| compound | symmetry | measured | method | phonon contribution to the entropy (T = 50 K) [J/(mol K)] | phonon contribution to the entropy (T = 100 K) [J/(mol K)] | phonon contribution to the entropy (T = 200 K) [J/(mol K)] | phonon contribution to the entropy (T = 298 K) [J/(mol K)] | phonon contribution to the entropy (T = 600 K) [J/(mol K)] | phonon contribution to the entropy (T = 1000 K) [J/(mol K)] |
|---|---|---|---|---|---|---|---|---|---|
| A15 Ti3Sb | - | - | DFT (r2SCAN) | 7.6 | 34.0 | 85.2 | 121.2 | 188.4 | 238.8 |
| half-Heusler TiCoAs | - | - | DFT (r2SCAN) | 2.4 | 15.3 | 47.7 | 72.9 | 122.4 | 159.9 |
| Sm(HCO2)3 | R3m, no. 160 | - | DFT (r2SCAN) | 13 | 53 | 136 | 202 | 343 | 473 |
| YAl2Si2 | P-3m1, no. 164 | - | DFT (r2SCAN) | 7.0 | 32.0 | 85.0 | 126.0 | 207.5 | 270.0 |
| ZnScCrO4 | Imma, no. 74 | - | r2SCAN+U | 4.2 | 21.7 | 69.3 | 115.5 | 219.8 | 304.5 |
| Ba4ZrN4 | P-1, no. 2 | - | DFT (r2SCAN) | 46.8 | 117.0 | 224.1 | 300.6 | 447.3 | 558.9 |
| SnSO4 | P-1, no. 2 | SnSO4 (Pnma): standard entropy 33.12 cal/(mol K) (298 K) | r2SCAN+rVV10 | 19.8 | 50.4 | 99.0 | 135.6 | 217.2 | 286.8 |
| BaSm2NiO5 | Immm, no. 71 | - | r2SCAN+U | 21.6 | 69.3 | 160.2 | 230.4 | 373.5 | 485.1 |